DFT results

With PET-OMat-S (machine-learned potential), we obtain for CoAu6Al [P4/mmm, no. 123] (remark: not the ground state) a volume of the conventional unit cell (Z = 1) of 135.0 Å³.

Calculations on ZrTeO4 [C2/c, no. 15] with r2SCAN yield a volume of the conventional unit cell of 291.8 Å³ and a number of atoms in the cell of 24.

Calculations on GaAl3AsSb3 [Cm, no. 8] with PBEsol yield a volume of the conventional unit cell of 439.9 Å³ and a number of formula units Z of 2.

Calculations on RhBr3 [C2/m, no. 12] with r2SCAN+D3(BJ) yield a volume of the conventional unit cell of 416.8 Å³, a number of atoms in the cell of 16 and a volume per atom of 26.05 Å³.

Calculations on SnGe3O6 [R3, no. 146] with optB88-vdW yield a volume of the conventional unit cell (hexagonal axes) of 441.0 Å³ and a number of formula units Z of 3.

With r2SCAN, we obtain for La3ZnGa2 [P-3m1] a volume of the conventional unit cell (12 atoms) of 321.8 Å³.

Calculations on Fe2PtPd5 [P4/mmm, no. 123] with PBEsol yield a volume of the conventional unit cell (8 atoms) of 112.3 Å³ and a volume per atom of 14.04 Å³.

With HSE06, we obtain for Ga5PAs4 [I-4m2] a volume of the conventional unit cell of 448.1 Å³ and a number of atoms in the cell of 20.